DFT results

formula	symmetry	method	remark	result
HfZrMg4	Immm, no. 71	r²SCAN	-	cell volume 261.7 Å³; number of formula units Z 2; volume per atom 21.81 Å³
Li2NiF4	Imma, no. 74	r2SCAN+U	-	cell volume 283.1 Å³; number of formula units Z 4
Ca3ZnN2O	P4/mmm, no. 123	vdW-DF3-opt1	-	cell volume 104.8 Å³; number of atoms in the cell 7
Au2In4Pb	I4mm	PET-OMAD-S (machine-learned potential)	-	cell volume 325.5 Å³; number of formula units Z 2
NbMoSi4	P4/mmm, no. 123	r2SCAN+rVV10	-	cell volume 83.40 Å³; number of atoms in the cell 6
Co	I4/mmm, no. 139	EAM (force field)	doubtful: it relaxed to a cell whose proportions differ from the given one's by over 8%	cell volume (2 atoms) 22.22 Å³
ordered AlSe0.5S0.5	P-6m2, no. 187	PBE+D3	-	cell volume (8 atoms) 188.1 Å³; volume per atom 23.51 Å³
Nb36Ga17C18As	P-6m2, no. 187	r²SCAN	-	cell volume (Z = 1) 1040 Å³
AgBiTe2	R3m	PET-MAD-S 1.6 (machine-learned potential)	-	cell volume (hexagonal axes) 450.5 Å³; number of atoms in the cell 12
Fr2LuAgI5Br	I4mm, no. 107	PET-MAD-S 1.6 (machine-learned potential)	-	cell volume 845.8 Å³; number of atoms in the cell 20
MnNi2P	Fm-3m	MACE-MPA-0 (machine-learned potential)	-	cell volume 187.8 Å³; number of formula units Z 4
BaGe(BO3)2	R-3c, no. 167	r2SCAN+rVV10	-	cell volume (hexagonal axes, 60 atoms) 696.0 Å³
Sm2NiMnO6	P21/c	r²SCAN	-	cell volume (Z = 2) 222.8 Å³
PtCo2Ni2Al5	R3m, no. 160	PBEsol	-	cell volume (hexagonal axes, 30 atoms) 363.8 Å³
AlGaN2	P-3m1	PET-OMAD-S+D3(BJ) (machine-learned potential)	-	cell volume 104.1 Å³; number of atoms in the cell 12
Pt3RhAl4	Im-3m, no. 229	SOGGA	-	cell volume (16 atoms) 223.1 Å³; volume per atom 13.94 Å³
SiP2O7	P6_3/m, no. 176	MACE-MPA-0 (machine-learned potential)	-	cell volume (Z = 2) 240.4 Å³
Be2C	Fm-3m, no. 225	AM05	-	cell volume (12 atoms) 80.34 Å³
CaN6	Fddd, no. 70	PBEsol	-	cell volume 724.9 Å³; number of formula units Z 8
CeMg2Ga2	P4/mmm, no. 123	r²SCAN	-	cell volume 111.9 Å³; number of formula units Z 1; volume per atom 22.38 Å³
NaInO2	R3m	HSEsol	-	cell volume (hexagonal axes, Z = 3) 149.2 Å³
BaMgCu	P4/nmm, no. 129	r²SCAN	-	cell volume 182.1 Å³; number of atoms in the cell 6
PdRhCo4Pt2	P2/m	PBEsol	-	cell volume 102.2 Å³; number of formula units Z 1
InGaAlN3	P3m1, no. 156	PBEsol	-	cell volume (Z = 1) 74.32 Å³
FrGaS2	C2/c, no. 15	r2SCAN+rVV10	-	cell volume (Z = 4) 500.8 Å³
ordered Ta0.625Nb0.375	P4/mmm, no. 123	r²SCAN	-	cell volume (8 atoms) 144.6 Å³
ordered Ge1.5Si1.5N4	C2, no. 5	PET-MAD-S 1.6+D3(BJ) (machine-learned potential)	-	cell volume (28 atoms) 287.3 Å³
PbB2GeO6	R-3	SevenNet-0 (machine-learned potential)	-	cell volume (hexagonal axes, Z = 3) 342.5 Å³
AlB2-type ZrB2	-	PBE	-	cell volume 30.74 Å³; number of formula units Z 1; volume per atom 10.25 Å³
Au3AgIn3Sn2	C222_1, no. 20	HSE06	-	cell volume 848.6 Å³; number of formula units Z 4; volume per atom 23.57 Å³
Pd2CdZn6	P-62m	PBEsol	-	cell volume 133.3 Å³; number of formula units Z 1
TaNb2Ge6	C222	PET-MAD-S 1.6 (machine-learned potential)	-	cell volume 289.2 Å³; number of atoms in the cell 18